DFT results

Compound	Symmetry	Case	Method	Remark	Result
monoclinic K₂Au₂P₂Se₆	C2/m	-	HSE06 with spin–orbit coupling	-	undoped Seebeck coefficient with scattering by density of states (900 K) -898 μV/K
rhombohedral Y₆WO₁₂	R3̄	under 12 GPa	r2SCAN	-	onset of strong absorption (10 per μm) 4.080 eV; reflectance at 589 nm 13.70 %; refractive index at 589 nm 2.175; extinction coefficient at 589 nm 0.000; refractive index at 193 nm 2.345; extinction coefficient at 193 nm 0.286
substitutional Sn on the Si site at the CoSi₂(001)/Si(001) interface with half an atomic plane of Co	-	1.69·10¹⁴ at./cm²	r2SCAN	an idealized interface; this method failed its lab check	shift of the electron barrier (doped less clean) -0.04 eV
orthorhombic Ba₂AuGe₃	Fmmm	-	r2SCAN	-	elastic constant (C44) 28.3 GPa; elastic constant (C55) 43.8 GPa; elastic constant (C66) 30.5 GPa
rhombohedral SrGeH₆	R3̄m	-	PET-OMAD-S (machine-learned potential)	-	volume 10.0 Å³/atom
cubic PtSi₆₄	P4̄3m	-	r2SCAN	-	distance to the next valence band 0.02 eV
4Hb-TaS2	P63/mmc	-	rev-vdW-DF2	-	density of states within about 0.4 eV of the Fermi level 0.522 states/eV per atom
tetragonal CaMg₄Au₂(0 0 1) surface	P4₂/mnm	11.1-Å-thick slab	PBEsol	-	surface energy 0.94 J/m2
rhombohedral ordered Mg₀.₂₅Cd₀.₇₅Cl₂	R3̄m	-	r2SCAN+rVV10	-	mean Bader basin volume (Mg) 5.6 Å³; mean Bader basin volume (Cd) 15.7 Å³; mean Bader basin volume (Cl) 29.4 Å³
Li8N2Se	I41md	holes	HSE06 with spin–orbit coupling	-	Seebeck coefficient at 300 K (doping 1e+18 per cm³) 734 μV/K; Seebeck coefficient at 300 K (doping 1e+19 per cm³) 536 μV/K; Seebeck coefficient at 300 K (doping 1e+20 per cm³) 344 μV/K; Seebeck coefficient at 300 K (doping 1e+21 per cm³) 176 μV/K
trigonal NaTlSrF₆	P3̄1c	-	r2SCAN	-	energy above hull 52 meV/atom; cohesive energy 4.09 eV/atom; density 4.79 g/cm³; formation energy with spin-orbit coupling -2.940 eV/atom
beta-Na₂S₂	-	-	r2SCAN	-	calculated least direct gap 1.60 eV
triclinic C₁₆H₈N₂	P1̄	under 3 GPa	LDA	-	mean electron mass 1.60 m_e
orthorhombic Fr₂MgTe₂	Ibam	-	PBEsol	-	lowest optical phonon at the zone centre (negative if imaginary) 31.66 cm⁻¹; mean electronic relative permittivity 4.647; long-wavelength refractive index (mean over directions) 2.156
Li2VSiO5	P4/nmm	neutral O vacancy, O-rich	r2SCANh	-	defect formation energy 5.03 eV
hexagonal Nb₂PdAl₃	P6₃/mmc	Hf replacing Nb, on 1 of 12 sublattice sites	LDA	doubtful: it includes the strain energy of another functional's geometry	substitution energy -0.19 eV